Computed values

Crystal  Symmetry  Functional  Remark  Result
AgSr5  P4/mmm  DFT (r2SCAN)  -  conventional cell volume 279.4 Å³; number of atoms in the cell 6; volume per atom 46.57 Å³
In3HgNa2  Pmm2  DFT (r2SCAN)  -  conventional cell volume (6 atoms) 152.6 Å³; volume per atom 25.43 Å³
Au2SiSe3  Cmc21  hybrid DFT (HSE06)  doubtful: it relaxed to a cell whose proportions differ from the given one's by over 8%  conventional cell volume (Z = 4) 729.7 Å³
Cu3Mg5Sc  C222  DFT (r2SCAN)  -  conventional cell volume (36 atoms) 651.6 Å³
HfMo2Si6  C222  PET-OMAD-S (machine-learned potential)  -  conventional cell volume 252.4 Å³; number of atoms in the cell 18
SnSiO4  Cc  DFT (LDA)  doubtful: it relaxed to a cell whose proportions differ from the given one's by over 8%  conventional cell volume (24 atoms) 354.8 Å³
MgPb4S5  R-3m  r2SCAN+rVV10  -  conventional cell volume (hexagonal axes, 30 atoms) 733.8 Å³
Ga2AgAu4La  R-3m  r2SCAN+D4  -  conventional cell volume (hexagonal axes) 475.2 Å³; number of atoms in the cell 24
In2CdCo6Sc3  C2/m  DFT (PBEsol)  -  conventional cell volume 342.0 Å³; number of atoms in the cell 24
TiHf4S10  C2/m  PET-OMAD-S+D3(BJ) (machine-learned potential)  -  conventional cell volume 587.3 Å³; number of atoms in the cell 30; volume per atom 19.58 Å³
Fe2VAl  P4/mmm  DFT (r2SCAN)  -  conventional cell volume 45.64 Å³; number of atoms in the cell 4; volume per atom 11.41 Å³
NiO  P3m1  DFT (PBEsol)  -  conventional cell volume (Z = 5) 106.5 Å³
Sn3GeW4O16  R3  r2SCANh  -  conventional cell volume (hexagonal axes) 1192 Å³; number of atoms in the cell 72
Fe3CuYSr4O11  I4mm  DFT (r2SCAN)  -  conventional cell volume 521.2 Å³; number of formula units Z 2
La2Pt4ZnSi3  P-4m2  DFT (r2SCAN)  -  conventional cell volume (Z = 1) 184.9 Å³
Ir3Co2Ti3  P-62m  hybrid DFT (HSE06)  -  conventional cell volume 108.0 Å³; number of atoms in the cell 8
cubic CsPbF3  Pm-3m  DFT (PBE)  -  conventional cell volume 117.9 Å³; number of formula units Z 1
Co2BaAs2  I4/mmm  CHGNet 0.3.0 (machine-learned potential)  -  conventional cell volume 199.2 Å³; number of formula units Z 2
ZnIrF6  R-3  DFT (LDA)  -  conventional cell volume (hexagonal axes, Z = 3) 261.6 Å³
cubic SnSrO3  -  rigid-ion Morse (force field)  -  conventional cell volume (5 atoms) 67.32 Å³; volume per atom 13.46 Å³
Ga2TeSe  C2/m  rVV10  -  conventional cell volume (32 atoms) 923.8 Å³
Ge3SiO8  C2/m  DFT (r2SCAN)  -  conventional cell volume 214.5 Å³; number of formula units Z 2
CuSbSe  Pmn21  PET-MAD-S 1.6 (machine-learned potential)  -  conventional cell volume (Z = 2) 128.3 Å³
ScRbTe2  R-3m  DFT (r2SCAN)  -  conventional cell volume (hexagonal axes) 411.8 Å³; number of atoms in the cell 12; volume per atom 34.32 Å³
MoNb2V2C5  R-3m  MACE-MPA-0 (machine-learned potential)  -  conventional cell volume (hexagonal axes) 308.2 Å³; number of atoms in the cell 30
Al3BP3Sb  Amm2  DFT (r2SCAN)  -  conventional cell volume 321.2 Å³; number of formula units Z 2
VNi8  I4/mmm  DFT (r2SCAN)  -  conventional cell volume 191.5 Å³; number of atoms in the cell 18
CuRhZr4  Cmmm  DFT (PBEsol)  -  conventional cell volume (12 atoms) 224.9 Å³
Sn3Se4  C2/m  r2SCAN+rVV10  -  conventional cell volume (Z = 2) 379.1 Å³; volume per atom 27.08 Å³
ScMgO2Cl  P2/m  r2SCAN+U  -  conventional cell volume (10 atoms) 137.3 Å³; volume per atom 13.73 Å³
MoWBiNaO8  I-4  DFT (r2SCAN)  -  conventional cell volume 316.8 Å³; number of formula units Z 2
NpCa6O8  Fm-3m  r2SCAN+U  -  conventional cell volume (Z = 4) 906.6 Å³; volume per atom 15.11 Å³